Calculated properties

compound & space group & case & theory & calculated band-gap energy (E$_g$) in the PV cell [eV] \\
\hline
ZnGaAlAs2Se & P3m1 & light: 638, lifetime: 1, gap: HSE06, bands: semilocal & HSE06, with r2SCAN's spin-orbit correction & 1.74 \\
ZnIn$_2$P$_2$Te & Imm2, orthorhombic & light: sun, lifetime: 1, gap: HSE06, bands: semilocal & HSE06, with r2SCAN's spin-orbit correction & 1.44 \\